First-principles data

We ran PBEsol on MgTeO4 (space group F-43m) and found that its unit-cell volume is 639.1 Å³ and its number of formula units Z is 4. We ran PBEsol on AlGa3BAs5 (space group R3m) and found that its unit cell volume (hexagonal axes) is 627.7 Å³ and its number of formula units Z is 3. When PdAs2 (space group Pnnm) is calculated with PET-MAD-S 1.6 (machine-learned potential), the cell volume V is 113.6 Å³ and the number of formula units Z is 2. When K3LaB2O6 (space group Pnnm) is calculated with r2SCAN, the volume of the conventional unit cell is 383.5 Å³ and the number of formula units Z is 2. When HfW (space group Cmmm) is calculated with PBE, the unit-cell volume (4 atoms) is 73.55 Å³. We ran r²SCAN+rVV10 on RhMnO3 (space group R-3) and found that its conventional cell volume (hexagonal axes) is 309.3 Å³ and its number of atoms in the cell is 30. When Si2GeC (space group P3m1) is calculated with LDA, the unit cell volume (4 atoms) is 58.71 Å³ and the volume per atom is 14.68 Å³. We ran r²SCAN+rVV10 on Sn4LiSe5 (space group I4/m) and found that its unit cell volume is 500.4 Å³ and its number of formula units Z is 2. When NdScB6H24 (space group Fm-3) is calculated with r²SCANh, the volume of the unit cell (Z = 4) is 1295 Å³ and the volume per atom is 10.12 Å³. We ran LAK on Sn2Ge3C3 (space group P3m1) and found that its unit cell volume (Z = 1) is 142.0 Å³. When CaCu2Sn2 (space group C2/m) is calculated with PBEsol, the cell volume is 206.7 Å³ and the number of atoms in the cell is 10. When BiY3C6N12 (space group R3) is calculated with PBEsol, the volume of the unit cell (hexagonal axes, Z = 3) is 1083 Å³. When PbSnTe2 (space group R-3m) is calculated with PBEsol, the unit-cell volume (hexagonal axes) is 384.8 Å³ and the number of atoms in the cell is 12. When VBeCsO4 (space group P-3m1) is calculated with r²SCAN+rVV10, the cell volume is 210.1 Å³ and the number of formula units Z is 2. We ran PET-MAD-S 1.6 (machine-learned potential) on MoO3 (space group P63) and found that its unit cell volume is 97.91 Å³, its number of formula units Z is 2 and its volume per atom is 12.24 Å³. When AsSeI (space group P21/m) is calculated with r²SCAN+D3(BJ), the conventional cell volume is 182.6 Å³, the number of atoms in the cell is 6 and the volume per atom is 30.44 Å³. When K2RhCl5·H2O (space group Pnma) is calculated with r²SCAN+rVV10, the cell volume is 876.0 Å³, the number of atoms in the cell is 44 and the volume per atom is 19.91 Å³. We ran r2SCAN on ordered Cd0.4Zn0.6Te (space group R3m) and found that its volume of the conventional unit cell (hexagonal axes) is 935.4 Å³ and its number of atoms in the cell is 30. We ran MACE-MPA-0 (machine-learned potential) on Ti2PbCaO6 (space group I4mm) and found that its unit cell volume (Z = 2) is 272.4 Å³. We ran r2SCAN on Pd2ScGe (space group Fm-3m) and found that its unit cell volume (16 atoms) is 255.7 Å³ and its volume per atom is 15.98 Å³. We ran SevenNet-0+D3(BJ) (machine-learned potential) on MgSn3O4 (space group I4mm) and found that its unit-cell volume is 282.5 Å³, its number of atoms in the cell is 16 and its volume per atom is 17.65 Å³. When Sc3Mo8N16 (space group R-3m) is calculated with r2SCAN, the unit cell volume (hexagonal axes, 81 atoms) is 820.5 Å³. When SnTe (space group P3m1) is calculated with rVV10, the cell volume (Z = 1) is 73.53 Å³. When Mn5B2Ge (space group I4/mcm) is calculated with PBEsol, the unit cell volume is 317.7 Å³, the number of atoms in the cell is 32 and the volume per atom is 9.928 Å³. When Nb2Sr2O5 (space group Cmcm) is calculated with r2SCAN, the conventional cell volume (Z = 12) is 1530 Å³ and the volume per atom is 14.17 Å³. We ran MS1 on PtAu2 (space group Immm) and found that its cell volume is 96.69 Å³, its number of atoms in the cell is 6 and its volume per atom is 16.11 Å³. We ran r2SCAN on Fe4Li8O11 (space group P1) and found that its unit cell volume (23 atoms) is 208.8 Å³ and its volume per atom is 9.080 Å³. When Ta3S (space group P4/nmm) is calculated with r2SCAN, the cell volume is 141.5 Å³ and the number of atoms in the cell is 8. When PbTiBa2O6 (space group P4/mmm) is calculated with r2SCAN, the unit-cell volume (Z = 1) is 143.0 Å³. When pyrochlore Ru2Y2O7 is calculated with r2SCAN, the unit cell volume (Z = 8) is 1045 Å³. We ran PET-OMat-S (machine-learned potential) on Cr6O (space group P-31m) and found that its cell volume V (Z = 1) is 125.2 Å³. When CO2 (space group P3221) is calculated with PET-MAD-S 1.6 (machine-learned potential), the cell volume is 63.91 Å³, the number of atoms in the cell is 9 and the volume per atom is 7.102 Å³.